With r2SCAN, we obtain for Ti2VFe5B2 (P4/mbm) a Ti atomic magnetic moment μ(Ti) of -0.12 μB and a V atomic magnetic moment μ(V) of -0.22 μB. Calculations on Ag2HfF7 (C2/c) with r2SCAN yield an Ag atomic magnetic moment μ(Ag) of 0.32 μB. With r2SCAN, we obtain for Fe6Ga2N (P4/mmm) a Ga atomic magnetic moment μ(Ga) of -0.04 μB and a N atomic magnetic moment μ(N) of -0.04 μB. Calculations on In2UBr6 (P2_1/c) with r2SCAN+U yield a U atomic magnetic moment μ(U) of 1.97 μB. With r2SCAN, we obtain for Co11Ni4 (P4_2/mnm) a Ni atomic magnetic moment μ(Ni) of 0.73 μB. Calculations on Rb2MnPdBr6 (Fm-3m) with r2SCAN+U+rVV10 yield a Mn atomic magnetic moment μ(Mn) of 4.34 μB, a Pd atomic magnetic moment μ(Pd) of -1.05 μB and a Br atomic magnetic moment μ(Br) of -0.07 μB. With r2SCAN+rVV10, we obtain for RbHgPuTe3 (P2_1/m) a Pu atomic magnetic moment μ(Pu) of 4.96 μB. Calculations on MnFeI4 (P-42c) with r2SCAN+U+rVV10 yield a Mn atomic magnetic moment μ(Mn) of 4.51 μB and a Fe atomic magnetic moment μ(Fe) of -3.58 μB. Calculations on CsCaFe2Cl8 (C2/m) with r2SCAN+U+rVV10 yield a Fe atomic magnetic moment μ(Fe) of 3.72 μB. With r2SCAN, we obtain for SrFe4P12 skutterudite a Sr atomic magnetic moment μ(Sr) of -0.03 μB and a Fe atomic magnetic moment μ(Fe) of 0.41 μB. Calculations on CaNiRhO4 (C2/c) with r2SCAN+U yield a Ni atomic magnetic moment μ(Ni) of 1.63 μB and a Rh atomic magnetic moment μ(Rh) of -0.47 μB. Calculations on Am6HfO12 (R-3) with r2SCAN yield an Am atomic magnetic moment μ(Am) of 5.12 μB.